Simulation summary

SrPa2F11 (strontium protactinium fluoride) in Ibam / r2SCAN / sizes of spin moments (with spin-orbit coupling, Pa): 0.34 μB / net spin moment (with spin-orbit coupling): 0.85 μB per formula unit
TlCuThTe3 (thallium copper thorium telluride) in Cmcm / r²SCAN+rVV10 / mean Bader basin volume (Tl): 30.9 Å³ / mean Bader basin volume (Cu): 16.5 Å³ / mean Bader basin volume (Th): 23.2 Å³ / mean Bader basin volume (Te): 40.0 Å³
Cu2ZnSiSe4 in I-4, at 600 K / r2SCAN / lattice thermal conductivity: 2.2 W/(m K) / isotopically pure lattice thermal conductivity: 2.2 W/(m K) / lattice thermal conductivity in 100 nm grains: 1.4 W/(m K) / lattice thermal diffusivity: 1.2 mm²/s / isochoric heat capacity: 1.92 MJ/(m³ K) / heat capacity weighted anharmonic linewidth percent of frequency: 5.6
BaSm2CuO5 (barium samarium copper oxide) in P4/mbm / r2SCAN (remark: 4f moments left out) / net moment: 0.0 μB/atom